First-principles data

| Formula | Symmetry | Case | Method | Result |
|---|---|---|---|---|
| MgTaN2(100) slab | I41/amd, #141 | MgTaN2 termination above MgTaN2 | r2SCAN | outward relaxation of surface Mg atoms relative to the slab center 0.08 Å; outward relaxation of surface Ta atoms relative to the slab center -0.14 Å; outward relaxation of surface N atoms relative to the slab center 0.07 Å |
| Ba3Au4In4 | Immm | (100) surface, ending in Ba3Au4In4 over Ba3Au4In4 | r2SCAN | outward relaxation of surface Au atoms relative to the slab center -0.19 Å; outward relaxation of surface In atoms relative to the slab center 0.11 Å |
| cubic diamond (carbon) | - | (111) face, C termination above C | r2SCAN | outward relaxation of surface C atoms relative to the slab center -0.11 Å |